{"formula": "EuLi2KTe4", "sg": "I4mm, no. 107", "xc": "r²SCAN+rVV10", "remark": "the magnetic order is undecided", "net magnetic moment [μB per formula unit]": 6.87}
{"formula": "Pt5ScP", "sg": "P4/mmm, no. 123", "xc": "r²SCAN", "magnetic moment [μB per formula unit]": 0.00}
{"formula": "B2 RhLu", "xc": "r²SCAN", "magnetic moment per formula unit [μB]": 0.00}
{"formula": "Mn2DyO5", "sg": "Pbam, no. 55", "xc": "r²SCAN+U", "remark": "4f moments left out", "total magnetic moment per formula unit [μB]": 0.00}
{"formula": "Ni4Pd11CdSe2", "sg": "P4/mmm", "xc": "r²SCAN", "remark": "the magnetic order is undecided", "magnetic moment [μB per formula unit]": 4.29}
{"formula": "Cu3Sr2O4Cl2", "sg": "I4/mmm, no. 139", "xc": "PBEsol", "total magnetic moment [μB per formula unit]": 0.84}
{"formula": "PaCeK2Se4", "sg": "P2/m, no. 10", "xc": "r²SCAN+rVV10", "magnetic moment [μB per formula unit]": 3.00}
{"formula": "hexagonal NiMnGe", "sg": "P63/mmc, no. 194", "xc": "RPBE", "remark": "other calculations of this phase find no net moment", "total spin moment per formula unit [μB]": 3.12}